According to RPA+ on r2SCAN's orbitals, N(i) diffusion in zinc-blende BAs (1+ charge state) (remark: r2SCAN's gap at that k-point is only 0.40 eV in one structure, and the RPA is unsure at small gaps; this method missed its lab check) has a migration barrier (in all three dimensions) of 1.60 eV.
According to RPA+ on r2SCAN's orbitals, Mn(i) diffusion in zinc-blende BN (neutral charge state, unpaired electrons: 1) (remark: If the spin changes on the way, to 3 unpaired electrons, the barrier in r2SCAN could be as low as 1.60 eV; If the spin changes on the way, to 3 unpaired electrons, the barrier in HSE06 could be as low as 1.38 eV; this method missed its lab check) has a migration barrier (in all three dimensions) of 2.22 eV.
At the RPA+ on HSE06's orbitals level, O(i) diffusion in β-Si3N4 (2- charge state) (remark: this method missed its lab check) shows a migration barrier (along [0 0 1]) of 0.52 eV.
At the CCSD(T) embedded in RPA+ level, P migration by the vacancy mechanism in SiC (3C, on Si's site, paired with a vacancy of Si, charge +1) (remark: In r2SCAN the search met a form with two or more host atoms on other elements' sites, 3.4 eV under the path's top; The program warned of excitonic_instability at the lowest form or on the highest hop, so an electronic state may not be the lowest; At the highest saddle the closed shell isn't the lowest electronic state; If the spin changes on the way, to 2 unpaired electrons, the barrier in r2SCAN could be as low as 5.68 eV; If the spin changes on the way, to 2 unpaired electrons, the barrier in HSE06 could be as low as 6.40 eV; HSE06's gap at that k-point is only 0.21 eV in one structure, and the RPA is unsure at small gaps; HSE06's own value at that k-point differs by 0.35 eV from that with the cell's usual sampling, so the defect's levels disperse or its state differs; The program warned of excitonic_instability and gap_may_close; The region's orbitals weren't clearly set apart from the rest in both structures, so the two regions may not be alike; this method missed its lab check) shows a migration barrier (in all three dimensions) of 6.80 eV.
According to r²SCAN, N(i) diffusion in zinc-blende ZnSe (1+ charge state, unpaired electrons: 2) (remark: If the spin changes on the way, to 0 unpaired electrons, the barrier in r2SCAN could be as low as 0.99 eV; If the spin changes on the way, to 0 unpaired electrons, the barrier in HSE06 could be as low as 1.06 eV; In r2SCAN, in the smaller cell, this record's own spin lies at only 0.99 eV at the highest saddle of the path with 0 unpaired electrons; this method missed its lab check) has a migration barrier (in all three dimensions) of 1.31 eV.
At the r²SCAN level, F(i) diffusion in tetragonal ZrO2 (#137) (1- charge state) (remark: With this defect the whole of the smaller supercell can distort from the tetragonal structure, and fall in r2SCAN by 0.4 eV) shows a migration barrier (in all three dimensions) of 1.34 eV.
According to HSE06, H(i) diffusion in zinc-blende ZnS (#216) (1- charge state) has a migration barrier (in all three dimensions) of 1.09 eV.
At the HSE06 on a learned potential's paths level, Zn(i) diffusion in brannerite-type ZnV2O6 (ion charge: 2, path: the easiest) shows a migration barrier of 0.43 eV.
At the r²SCAN level, Cl migration by the interstitial mechanism in SnO (P4/nmm) (tetragonal, charge -1) shows a migration barrier (within the (0 0 1) plane) of 0.07 eV and a upper bound on the migration barrier (in all three dimensions) of 1.27 eV.
According to RPA+ on HSE06's orbitals, I migration by the vacancy mechanism in KI (rock-salt, charge +1) has a migration barrier (one hop, over the shortest distance, 5.02 Å) of 0.70 eV.
At the HSE06 on a learned potential's paths level, S vacancy (V(S)) diffusion in BiScS3 (#161) (ion charge: -2, path: the easiest) shows a migration barrier of 0.52 eV.
At the r²SCAN level, Ta(i) diffusion in rutile GeO2 (#136) (5+ charge state) (remark: r2SCAN's barrier changed by -0.85 eV from the smaller supercell to the larger, so it may not be converged in the cell's size; In r2SCAN a form with the displaced host atom further from the guest, or the host further rearranged, lies up to 0.8 eV below the lowest compact form) shows a migration barrier (in all three dimensions) of 2.08 eV.